crystal, symmetry, case, theory, remark, result
cubic LiI(100)/cubic LaN(100) junction, -, -, r2SCAN+rVV10, -, work of separation 0.451 J/m²; shortest distance across 1.99 Å; interface dipole 0.209 eV
MgCr2Te4, Fd-3m, at 300 K, r2SCAN+rVV10, -, lattice thermal conductivity 8.0 W/(m K); isotopically pure lattice thermal conductivity 8.3 W/(m K); lattice thermal conductivity in 100 nm grains 3.6 W/(m K); lattice thermal diffusivity 5.7 mm²/s; isochoric heat capacity 1.42 MJ/(m³ K); heat capacity weighted anharmonic linewidth percent of frequency 0.53
EuBeH4, Pnma, -, r2SCAN, -, electron mass (along b) 0.99 m_e; electron mass (along c) 1.1 m_e; electron mass (along a) 1.3 m_e
SnNiTmLi, No. 216, -, r2SCAN, 4f levels left out, energy above hull 0.0 meV/atom; density 8.76 g/cm³; formation energy with spin-orbit coupling -0.625 eV/atom
La2Sc2CBi2, No. 139, -, r2SCAN+rVV10, -, absorption of a small sphere in water (400 to 700 nm) 12 μm²/μm³; absorption of a small sphere in water (700 to 1350 nm) 8.9 μm²/μm³
Al2BaTeO6, No. 2, -, r2SCAN, -, net magnetic moment 0.00 μB/atom
Ag2InGaF6, C2/m, -, LDA, -, hole mass (harmonic mean over directions) 0.931 m_e
beta-GeS2, P21/c, -, HSEsol, -, theoretical least direct gap 3.46 eV
Al2Co5Ti3(110) surface, No. 123, 6.2 Å thick film, PBEsol, -, work function 4.55 eV
VWMo2, Fm-3m, -, r2SCAN, -, superconducting temperature at other mu star (0.10) 0.00 K; superconducting temperature at other mu star (0.16) 0.00 K
CrHgF5, No. 15, -, r2SCAN+U, -, net magnetic moment 0.00 μB/atom
SnLa2S5, No. 55, "point defect La(Sn), growth conditions giving the lowest defect formation energy", r2SCAN with HSE06 band edges, further charges may be stable, formation energy with Fermi level in mid gap 0.95 eV
"Al–B–Ti–O glass (17.9 at.% Al, 11.1 at.% B, 9.2 at.% Ti and 61.8 at.% O)", -, -, r2SCAN with HSE06's shift, a learned potential made the glass, theoretical Tauc gap 4.271 eV; refractive index at 633 nm 1.801
ordered Ba0.5Ca0.5TcO4, No. 164, -, r2SCAN shifted to the HSE06 gap, -, refractive index at 589 nm (across c) 1.08; refractive index at 589 nm (along c) 2.00
ThNBr (thorium nitride bromide), No. 129, n-type carriers, HSE06 + SOC, -, Seebeck coefficient at 300 K (doping 1e+18 per cm³) -428 μV/K; Seebeck coefficient at 300 K (doping 1e+19 per cm³) -236 μV/K; Seebeck coefficient at 300 K (doping 1e+20 per cm³) -82 μV/K
Dy4Ba3O9, No. 155, -, r2SCAN0, -, "electronic permittivity 3.56; lowest optical vibration at Γ 12 cm⁻¹; highest vibration at Γ, with the longitudinal shift 691 cm⁻¹"
VAgF6, No. 12, p-type transport, HSE06 + SOC, -, highest power factor over relaxation time (300 K) 16 ×10¹⁰ W/(m K² s); highest power factor over relaxation time (600 K) 28 ×10¹⁰ W/(m K² s); highest power factor over relaxation time (900 K) 29 ×10¹⁰ W/(m K² s)
Sn3VS8, No. 166, -, r2SCAN, -, largest spin moment on one atom 1.122 μB
alpha-pentalithium aluminate, -, point defect Li(Al), r2SCAN with HSE06 band edges, further charges may be stable, emission width at 300 K (electron capture at charge -1) 0.71 eV
Mn2NdSr2O7, No. 139, -, r2SCAN, -, formation energy -2.87 eV/atom
NpS2O8, No. 12, 237Np nuclear gamma resonance (NGR) spectrum, r2SCAN, -, isomer shift against NpAl2 (Np) 5 mm/s
hexagonal gallium nitride, -, As(N)-N(i), HSE06, As_N–N_i(-1) is lower with its parts further apart, binding energy (positive if they attract) (Fermi level at the conduction band's bottom) -0.43 eV
Er2Cs3Br9, No. 167, temperature: 300 K, r2SCAN+rVV10, -, lattice thermal conductivity (a) 0.30 W/(m K); lattice thermal conductivity (b) 0.30 W/(m K); lattice thermal conductivity (c) 0.35 W/(m K)
CdCu2SiTeSe3, No. 8, "point defect H(i), growth conditions giving the lowest defect formation energy", r2SCAN with HSE06 band edges, -, formation energy with Fermi level at valence band top (charge +1) 1.08 eV; formation energy with Fermi level at valence band top (charge -1) 2.40 eV
Bi2Pt7MgP2, No. 139, -, r2SCAN, -, plasma frequency 4.16 eV; rms Fermi velocity 5.30 ×10⁵ m/s; resistivity times mean free path 17.1 ×10⁻¹⁶ Ω m²; lowest plasma frequency 3.22 eV; highest plasma frequency 4.56 eV; resistivity times mean free path along best axis 14.4 ×10⁻¹⁶ Ω m²
CoGa2SSe3, P1, -, PET-OMat-S+D3(BJ) (machine-learned potential), not the ground state, shear modulus (Hill average) 24.51 GPa; Young's modulus (Hill average) 63.04 GPa; Poisson's ratio (Hill average) 0.286; longitudinal speed of sound in a polycrystal 4.080 km/s; transverse speed of sound in a polycrystal 2.235 km/s; elastic Debye temperature 262.4 K
NbSc2B6, No. 191, -, TM, -, density of states within about 0.2 eV of the Fermi level 0.174 states/eV per atom
Au2PdSr3, No. 65, -, r2SCAN, -, colour CIELAB (L*) 76; colour CIELAB (a*) 1; colour CIELAB (b*) 7; colour CIELAB (C*) 7
AlCrW2, No. 71, -, r2SCAN, -, shear modulus 131 GPa; Young's modulus 328 GPa; Poisson ratio 0.25; density 12.6 g/cm³; hydrostatic bulk modulus 217 GPa; universal anisotropy index 0.43
m-hafnium oxide, -, Sr(Hf)-Zr(Hf), PBE0, the host may rearrange around Sr_Hf(0), binding energy (positive if they attract) (Sr_Hf(0) + Zr_Hf(0) → Sr_Hf–Zr_Hf(0)) -0.46 eV
RhSF, No. 156, point defect P(S), r2SCAN+rVV10 with HSE06 band edges, -, unpaired electrons (charge +1) 0.00; unpaired electrons (charge 0) 1; unpaired electrons (charge -1) 0.00
Pt2Rh2Ru, No. 71, -, r2SCAN, -, states at the Fermi level 1.23 per eV per atom